We ran r2SCAN on AgIn in Pmmn and found that its shear modulus is 10.1 GPa, its Young's modulus is 28.8 GPa, its Poisson ratio is 0.43, its density is 8.99 g/cm³, its hydrostatic bulk modulus is 66.2 GPa and its universal anisotropy index is 7.3. When Zn2Ni2Ca3P4 in P-3m1 is calculated with r2SCAN, the shear modulus is 49.2 GPa, the Young's modulus is 124 GPa, the Poisson ratio is 0.26, the density is 4.08 g/cm³, the hydrostatic bulk modulus is 82.7 GPa and the universal anisotropy index is 0.22. We ran r2SCAN on GaIn2Ca8 in C2/m and found that its shear modulus is 19.7 GPa, its Young's modulus is 47.7 GPa, its Poisson ratio is 0.21, its density is 2.87 g/cm³, its hydrostatic bulk modulus is 27.2 GPa and its universal anisotropy index is 0.61. We ran r2SCAN on Ga2In2Ba in I4/mmm and found that its shear modulus is 18.6 GPa, its Young's modulus is 48.9 GPa, its Poisson ratio is 0.32, its density is 6.29 g/cm³, its hydrostatic bulk modulus is 44.2 GPa and its universal anisotropy index is 0.52. We ran r2SCAN on rubidium orthoborate in P2_1/c and found that its shear modulus is 12 GPa and its Young's modulus is 33 GPa. We ran r2SCAN on Al2Ni6Zr3 in Im-3m and found that its shear modulus is 82 GPa and its Young's modulus is 209 GPa. We ran r2SCAN on PdRhRuTa in Pmmm and found that its shear modulus is 146 GPa, its Young's modulus is 372 GPa, its Poisson ratio is 0.27, its density is 13.9 g/cm³, its hydrostatic bulk modulus is 273 GPa and its universal anisotropy index is 0.56. When cobalt carbodiimide in P6_3/mmc is calculated with r2SCAN, the shear modulus is 39.2 GPa, the Young's modulus is 106 GPa, the Poisson ratio is 0.36, the density is 4.04 g/cm³, the hydrostatic bulk modulus is 109 GPa and the universal anisotropy index is 3.0. We ran r2SCAN+rVV10 on C30H22N8O2 in P-1 and found that its shear modulus is 6.4 GPa, its Young's modulus is 16.7 GPa, its Poisson ratio is 0.30, its density is 1.49 g/cm³, its hydrostatic bulk modulus is 11.6 GPa and its universal anisotropy index is 3.4. We ran r2SCAN on Zn2Rh4ZrMg in P4/mmm and found that its shear modulus is 75.2 GPa, its Young's modulus is 197 GPa, its Poisson ratio is 0.31, its density is 9.35 g/cm³, its hydrostatic bulk modulus is 173 GPa and its universal anisotropy index is 0.25. We ran r2SCAN on ThSc2CsTe2 in P4/mmm and found that its shear modulus is 28 GPa and its Young's modulus is 68 GPa. We ran r2SCAN on Co6MnTi5 in Cmmm and found that its shear modulus is 94.5 GPa, its Young's modulus is 238 GPa, its Poisson ratio is 0.26, its density is 6.85 g/cm³, its hydrostatic bulk modulus is 163 GPa and its universal anisotropy index is 0.04. We ran r2SCAN on NbLi2O3 in Immm and found that its shear modulus is 101 GPa and its Young's modulus is 247 GPa. We ran r2SCAN on Mn2SiB2 in P4/mbm and found that its shear modulus is 128 GPa and its Young's modulus is 307 GPa. When Ga6Fe6Nd in Immm is calculated with r2SCAN, the shear modulus is 68 GPa and the Young's modulus is 168 GPa. We ran r2SCAN on Tb3CuSnS7 in P63 and found that its shear modulus is 30.8 GPa, its Young's modulus is 79.7 GPa, its Poisson ratio is 0.30, its density is 5.69 g/cm³, its hydrostatic bulk modulus is 63.8 GPa and its universal anisotropy index is 0.42. When it is measured, the density is 5.79 g/cm³ (hexagonal, calculated from X-ray cell). When Al4Pd3Ir in R3 is calculated with r2SCAN, the shear modulus is 68.7 GPa, the Young's modulus is 183 GPa, the Poisson ratio is 0.33, the density is 8.99 g/cm³, the hydrostatic bulk modulus is 180 GPa and the universal anisotropy index is 0.02. We ran r2SCAN on Sc2RhZn in P4/mmm and found that its shear modulus is 45.6 GPa, its Young's modulus is 120 GPa, its Poisson ratio is 0.31, its density is 6.12 g/cm³, its hydrostatic bulk modulus is 107 GPa and its universal anisotropy index is 0.65. We ran r2SCAN on Ga4CuCo2 in P4/mmm and found that its shear modulus is 73 GPa and its Young's modulus is 188 GPa. When Fe3Cr3SiAs2 in P-62m is calculated with r2SCAN, the shear modulus is 70.5 GPa, the Young's modulus is 177 GPa, the Poisson ratio is 0.26, the density is 6.99 g/cm³, the hydrostatic bulk modulus is 118 GPa and the universal anisotropy index is 0.47. When tin(IV) pyrophosphate in R-3 is calculated with r2SCAN, the shear modulus is 45 GPa and the Young's modulus is 109 GPa. We ran r2SCAN on CuTi3S6 in R-3 and found that its shear modulus is 39.8 GPa, its Young's modulus is 100 GPa, its Poisson ratio is 0.26, its density is 3.75 g/cm³, its hydrostatic bulk modulus is 67.5 GPa and its universal anisotropy index is 1.4. We ran r2SCAN on tricalcium uranate in P2_1/c and found that its shear modulus is 52.8 GPa, its Young's modulus is 137 GPa, its Poisson ratio is 0.30, its density is 5.34 g/cm³, its hydrostatic bulk modulus is 111 GPa and its universal anisotropy index is 0.19. We ran r2SCAN on YScGa2 in Amm2 and found that its shear modulus is 48.7 GPa, its Young's modulus is 120 GPa, its Poisson ratio is 0.24, its density is 5.16 g/cm³, its hydrostatic bulk modulus is 76.0 GPa and its universal anisotropy index is 0.41.